Compound	Symmetry	Method	Result
BaTaPO2	P4/mmm	TPSS	cell volume V 86.68 Å³; number of atoms in the cell 5; volume per atom 17.34 Å³
SrZnSi	P63/mmc	DFT (LDA)	cell volume V 268.6 Å³; number of formula units Z 4
V3C2	P4/mbm	DFT (r2SCAN)	cell volume V 92.23 Å³; number of atoms in the cell 10; volume per atom 9.223 Å³
Pd3Tl	P6_3/mmc	DFT (r2SCAN)	cell volume V 132.8 Å³; number of formula units Z 2
Ti2Fe2Ir2SnAl	P-4m2	hybrid DFT (HSE06)	cell volume V (8 atoms) 112.5 Å³
KSrSb	P4/nmm	DFT (r2SCAN)	cell volume V (6 atoms) 224.9 Å³
WTiSn2Se8	C2/m	DFT-PBEsol	cell volume V 591.6 Å³; number of atoms in the cell 24
Al2BiAs	I-42d	r2SCAN+rVV10	cell volume V 429.4 Å³; number of atoms in the cell 16; volume per atom 26.84 Å³
KLiSe	P4/nmm	r2SCAN+D3(BJ)	cell volume V (6 atoms) 141.7 Å³
KLiGe2	I-42d	DFT (r2SCAN)	cell volume V (32 atoms) 897.9 Å³
In5Al2As4P3	R3m	SevenNet-l3i5 (machine-learned potential)	cell volume V (hexagonal axes, 42 atoms) 1110 Å³
RbLi7Co2O6	C2/m	PBE+U	cell volume V 373.4 Å³; number of formula units Z 2; volume per atom 11.67 Å³
WCoCuAl	P4mm	DFT (r2SCAN)	cell volume V (4 atoms) 50.62 Å³; volume per atom 12.66 Å³
ScInWO6	P-31c	DFT-PBEsol	cell volume V 213.6 Å³; number of formula units Z 2
calcium dicarbide	P-1	PET-OMAD-S (machine-learned potential)	cell volume V 46.46 Å³; number of atoms in the cell 3
Sc4Pd3PtZn2	Cm	HISS	cell volume V 362.5 Å³; number of atoms in the cell 20; volume per atom 18.13 Å³
Al2SnO5	Cmcm	DFT-PBEsol	cell volume V 353.2 Å³; number of formula units Z 4
wurtzite CdO	P63mc	DFT-PBE	cell volume V 68.51 Å³; number of formula units Z 2
AlLaNi2As2	P-3m1	hybrid DFT (HSE06)	cell volume V (Z = 1) 99.74 Å³
TaCoRh	C2/m	DFT (LDA)	cell volume V (12 atoms) 159.2 Å³
orthorhombic ruthenium diboride	-	vdW-DF3-opt1	cell volume V 53.77 Å³; number of formula units Z 2
Nb4C4N	Cm	DFT-PBEsol	cell volume V 210.9 Å³; number of formula units Z 2
FeCuPt3Pd4	Fmm2	DFT (r2SCAN)	cell volume V 522.0 Å³; number of formula units Z 4
MgCd2ZnO4	Pm	DFT-PBE	cell volume V 114.8 Å³; number of atoms in the cell 8
Ti2TaO3	P-6	DFT (r2SCAN)	cell volume V (Z = 1) 65.10 Å³
Cu7Pb	Fm-3m	DFT-PBEsol	cell volume V (Z = 4) 421.2 Å³
Hf2GaSnB2	Imm2	DFT (r2SCAN)	cell volume V (Z = 4) 374.2 Å³
ScHfCu2	P4/mmm	DFT-PBEsol	cell volume V 65.93 Å³; number of atoms in the cell 4; volume per atom 16.48 Å³
VTiCN	R3m	DFT (LDA)	cell volume V (hexagonal axes) 106.7 Å³; number of formula units Z 3
ScZrW4	F-43m	DFT-PBEsol	cell volume V (24 atoms) 432.8 Å³
In4AsP3	Cm	DFT-PBE	cell volume V 432.4 Å³; number of formula units Z 2; volume per atom 27.03 Å³
CaCrP2O7	P-1	r2SCAN+U	cell volume V (22 atoms) 262.0 Å³